DFT results

Crystal, Symmetry, Functional, Result
InV6Se8, P-1, r2SCAN, cell volume 303.6 Å³; number of formula units Z 1; volume per atom 20.24 Å³
In5BN6, P31m, r2SCAN+D3(BJ)-ATM, unit cell volume 160.4 Å³; number of atoms in the cell 12; volume per atom 13.36 Å³